## rock-salt PbSe (No. 225), Br substitutional on Se (BrSe), in the growth that favours it most
r2SCAN+rVV10 with HSE06 band edges results
remark: further charges may be stable
formation energy ΔEf with the Fermi level at the center of the bandgap: -0.11 eV

## tetragonal Zn3Al6SiP4Se8 (No. 82)
DFT-r2SCAN results
crystal density: 3.86 g/cm^3
energy above the lowest-energy combination of other phases: 15 meV per atom
cohesive energy: 3.75 eV per atom

## hexagonal Mg2PtGa3 (No. 194)
DFT-r2SCAN results
product of resistivity and electron mean free path along the least favourable axis: 18.0 ×10⁻¹⁶ Ω m²

## trigonal Zn2PdF6 (No. 162)
DFT-HSE06 results
computed minimum direct band gap: 4.23 eV